Computed values

We ran PET-OMAD-S (machine-learned potential) on kotulskite (PdTe) and found that its unit-cell volume is 84.55 Å³ and its number of atoms in the cell is 4.
We ran SevenNet-l3i5 (machine-learned potential) on monoclinic Ca₂VTeO₆ (C2/m) and found that its unit-cell volume is 255.3 Å³ and its number of atoms in the cell is 20.
When orthorhombic TiAl₄ (Immm) is calculated with PET-OMat-S (machine-learned potential), the volume of the unit cell (10 atoms) is 163.3 Å³.
We ran PET-MAD-S 1.6+D3(BJ) (machine-learned potential) on t-Se and found that its volume of the conventional unit cell is 82.43 Å³, its number of atoms in the cell is 3 and its volume per atom is 27.48 Å³.
We ran PBEsol on Na6Ba2SrTe6 (R-3) and found that its unit cell volume (hexagonal axes, 45 atoms) is 1564 Å³.
When monoclinic Cs₂CdBr₂Cl₂ (P2₁/m) is calculated with r²SCAN+rVV10, the unit cell volume (Z = 2) is 518.6 Å³.
We ran r²SCAN+rVV10 on Rb2NdScSe4 (R3m) and found that its volume of the unit cell (hexagonal axes) is 717.1 Å³ and its number of formula units Z is 3.
We ran PBEsol on cubic Rb₂KCrF₆ and found that its cell volume is 677.1 Å³ and its number of formula units Z is 4.
We ran HSE06 on delafossite LaCuO₂ (R3̄m) and found that its conventional cell volume (hexagonal axes, 12 atoms) is 216.8 Å³.
When monoclinic WHfO₄ (P2₁/c) is calculated with PBEsol, the unit cell volume (Z = 2) is 141.7 Å³.
When Mg2Sc2Pd3Pt9 (I4/mmm) is calculated with r2SCAN, the cell volume (Z = 2) is 494.5 Å³.
We ran r²SCANh on tetragonal CaCu₂SiS₄ (I4̄2m) and found that its volume of the unit cell is 312.9 Å³ and its number of formula units Z is 2.